Computed values

compound, symmetry, system, functional, result
orthorhombic Cd₃AsTe₂, Cmc2₁, -, r²SCAN+rVV10, volume 32 Å³ per atom
rhombohedral intermetallic Lu₂Co₃Al (20-25) surface, R-3m, -, DFT (r2SCAN), surface energy 1.8 J/m²
rhombohedral In₂S₂Te, R3m, -1.5% strain applied along the [0001] axis, HLE17, density of states within about 0.2 eV of the Fermi level 0.233 states/eV per atom
orthorhombic intermetallic Ru₅ZnAl₆, Immm, -, DFT (r2SCAN), permittivity at 633 nm (ε1) 2.4; permittivity at 633 nm (ε2) 18